crystal  space group  method  result
intermetallic MnFe6Co  P4/mmm  MEAM (force field)  volume of the conventional unit cell 93.85 Å³; number of atoms in the cell 8; volume per atom 11.73 Å³
intermetallic Ca2Cu3Ga  P63/mmc  DFT-PBEsol  conventional cell volume (Z = 2) 206.7 Å³; volume per atom 17.23 Å³